Computed values

Q: What does HSE06 hybrid DFT give for interfacial sulfur impurity on germanium lattice sites, NiGe(010) on Ge(001) (1.55×10¹⁴ atoms/cm²) (remark: a coarse k-mesh; an idealized interface; the same calculation in r2SCAN failed its lab check)?
A: The electron Schottky barrier height shift, doped minus undoped is 0.00 eV.